DFT results

| Compound | Symmetry | System | Method | Result | expt. |
|---|---|---|---|---|---|
| monoclinic V₂O₅ (vanadium pentoxide) | C2/m | electrons in the conduction band | r2SCAN + SOC | Seebeck coefficient at room temperature and a carrier concentration of 1e+18 cm⁻³ -631 μV K⁻¹; Seebeck coefficient at room temperature and a carrier concentration of 1e+19 cm⁻³ -433 μV K⁻¹; Seebeck coefficient at room temperature and a carrier concentration of 1e+20 cm⁻³ -241 μV K⁻¹; Seebeck coefficient at room temperature and a carrier concentration of 1e+21 cm⁻³ -90 μV K⁻¹ | - |
| Ti5Co6Ni | Immm | (001) surface, 5.9 Å film | PBEsol | DOS within ~0.2 eV of EF 1.036 states/eV per atom | - |
| tetragonal BiSrCs | P4/nmm | - | r2SCAN | hole effective mass (harmonic mean over directions) 1.062 mₑ; median photon energy of the optical transitions 3.421 eV | - |
| tetragonal Pb₃CaCl₄F₄ | P4mm | - | r2SCAN | energy above the convex hull 30 meV per atom; E_coh per atom 4.00 eV atom⁻¹; D_calc 6.20 g/cm3; formation energy with SOC -2.307 eV atom⁻¹ | - |
| SnO | Cmce | (001) surface | HSE06, as a correction to r2SCAN+rVV10 | HSE06 depth of the valence band maximum below the vacuum level 5.37 eV; HSE06 electron affinity of the most stable surface 3.33 eV | SnO (P4/nmm): surface ionisation energy = 4.65 eV (film, p-type, measured in air, photoelectron spectroscopy in air), surface electron affinity = 3.8 eV (printed film about 4 nm thick, UPS) |
| CsCl-type barium sulfide | - | - | r2SCAN+rVV10 | DOS effective mass md* of the conduction band 0.87 mₑ; electron effective density of states (Nc) at room temperature 2e+19 per cm³; energy offset of the second conduction band from the first 0.00 eV; mh* 0.56 mₑ; hole DOS mass mdh 1.7 mₑ; VB effective density of states at room temperature 5.6e+19 per cm³ | - |
| cubic RhCoMnGe | F-43m | - | r2SCAN | 3d-projected electron count per Mn site in the occupied bands 5.7; EF-referenced center of mass of the occupied Mn 3d partial DOS -2.60 eV; 3d-projected electron count per Co site in the occupied bands 7.9; EF-referenced center of mass of the occupied Co 3d partial DOS -2.03 eV; 4d-projected electron count per Rh site in the occupied bands 8.4; EF-referenced center of mass of the occupied Rh 4d partial DOS -3.23 eV | - |
| tetragonal HgTl₄Br₆ | P4/mnc | - | r2SCAN + SOC | spin-splitting energy ΔE (VB) 0.00 meV; coefficient α of the SOC-induced valence-band spin splitting 0.00 eV Å; magnitude of the conduction-band spin splitting 0.00 meV; conduction-band spin-splitting coefficient α 0.00 eV Å | - |